DFT (r2SCAN) predicts that filled skutterudite LaRh4P12 has a volume of the conventional unit cell of 533.1 Å³ and a number of atoms in the cell of 34.